DFT results

Rh₈Cu [I4/mmm]
functional: DFT-PBEsol
conventional cell volume: 242.6 Å³
number of atoms in the cell: 18